Rh2Se3 [Pbcn] | r2SCAN meta-GGA | shear modulus 67 GPa | Young's modulus 173 GPa
iridium nickel indium boride (IrNi₂InB) [P4/mmm, #123] | optB86b-vdW | volume 13 Å³ per atom
KHg(CN)₂I [Cmcm, #63] | r2SCAN+rVV10 | rms displacement along one axis at 0 K (K) 0.073 Å | rms displacement along one axis at 0 K (Hg) 0.048 Å | rms displacement along one axis at 0 K (C) 0.075 Å | rms displacement along one axis at 0 K (N) 0.088 Å | rms displacement along one axis at 0 K (I) 0.051 Å
magnesium indium tin selenide (MgIn₄SnSe₈) [R3m, #160], for T = 300 K | r2SCAN+rVV10 (remark: metallic, and in good metals electrons carry most of the heat; the lattice part leaves out scattering by electrons, so may be too high) | lattice thermal conductivity (a) 1.3 W/(m K) | lattice thermal conductivity (b) 1.3 W/(m K) | lattice thermal conductivity (c) 1.3 W/(m K)
silver nickel palladium selenide (AgNiPd₃Se₄) [P2₁, #4] | r2SCAN meta-GGA | bulk modulus 83 GPa
scandium titanium boride (Sc₃TiB₈) [P6/mmm, #191] | r2SCAN meta-GGA | bulk modulus 210 GPa
CdP2 [Pna21] | r2SCAN meta-GGA | calculated non-polar reference's band gap 0.47 eV
CuGeO₃ [R3c, #161] | r2SCAN meta-GGA | density 6.420 g/cm³ | mean distance to the nearest neighbour 1.898 Å | lattice constant a 5.000 Å | lattice constant c 13.20 Å | mean distance from the Cu site to its 3 nearest neighbours 2.018 Å; vs observed: CuGeO3 (Pmma): density = 5.11 g/cm³
PtCoO2 [R-3m] | HISS | lowest optical phonon at the zone centre (negative if imaginary) 174.8 cm⁻¹
CaMnO₂Cl [C2/m, #12] | HSE06 hybrid DFT | calculated band gap 2.9 eV
lead cadmium zinc selenide (PbCd₂ZnSe₄) [Cm, #8] | DFT (PBEsol) | lowest optical phonon at the zone centre (negative if imaginary) 25.46 cm⁻¹
magnesium iron boride (MgFe₂B₄) [Immm, #71] | r2SCAN meta-GGA | largest spin moment within a sphere 2.09 μB
sodium platinum selenide (Na₂PtSe₂) [Cmc2₁, #36], interstitial H | r2SCAN with HSE06 band edges | transition level above valence band (+1/-1) 0.89 eV | transition level below conduction band (+1/-1) 0.94 eV
barium calcium niobium oxide (BaCaNb₄O₁₂) [P4/mmm, #123] | r2SCAN meta-GGA | nearest neighbours (Nb–O) 1.95 Å | nearest neighbours (Ca–O) 2.74 Å | nearest neighbours (Ba–O) 2.80 Å
CaSnS3 [P21/c] | r2SCAN+rVV10 | mean Bader basin volume (Ca) 14.8 Å³ | mean Bader basin volume (Sn) 17.4 Å³ | mean Bader basin volume (S) 31.8 Å³
NiPdS4 [C2/c], at 300 K | r2SCAN+rVV10 | lattice thermal conductivity within one 100 nm grain (a) 5.4 W/(m K) | lattice thermal conductivity within one 100 nm grain (b) 0.68 W/(m K) | lattice thermal conductivity within one 100 nm grain (c) 4.9 W/(m K)
LaCuTeS [P2₁/c, #14] | r2SCAN meta-GGA | hole mass (at 15° from the normal to the ab plane) 0.49 m_e | hole mass (along b) 0.62 m_e | hole mass (at 15° from a) 0.96 m_e
MnIn(BF₄)₂ [P3̄m1, #164] | r2SCAN+U | magnetic moment 0.0 μB per atom
Ta₃Ru on a HfO₂ substrate | r2SCAN with HSE06 band edges (remark: a learned potential made the glass; doubtful) | hole barrier 4.044 eV
Au2SnTe2 [R-3m] | r2SCAN+rVV10 | volume 27 Å³ per atom
Al₄NP₂Sb [P4̄m2, #115], under biaxial strain of +1.6% in the (110) plane | r2SCAN meta-GGA | lowest optical phonon at the zone centre (negative if imaginary) 73.64 cm⁻¹
cerium aluminum sulfide (Ce₃AlS₆) [Cmc2₁, #36] | r2SCAN meta-GGA | electrons per atom (filled shells, Ce 5d) 1.7 | electrons per atom (filled shells, Ce 4f) 1.2 | band centre from the valence band top (filled shells, Ce 4f) -0.39 eV | electrons per atom (filled shells, Al 3p) 1.6 | electrons per atom (filled shells, S 3p) 4.7 | band centre from the valence band top (filled shells, S 3p) -3.31 eV
gallium niobium oxide (GaNbO₄) [F4̄3m, #216] | optB88-vdW | bulk modulus 86 GPa
potassium technetium fluoride (K₆TcF₁₂) [P1̄, #2] | r2SCAN meta-GGA | volume 19 Å³ per atom